Calculated properties

r2SCAN run on amorphous ZrO2 with a Ba overlayer (remark: a learned potential made the glass; this method failed a lab check: effective work function on HfO₂) finished: effective work function = 3.589 eV
r2SCAN run on amorphous Al2O3 with a NbW overlayer (remark: a learned potential made the glass; this method failed a lab check: effective work function on HfO₂) finished: effective work function = 3.908 eV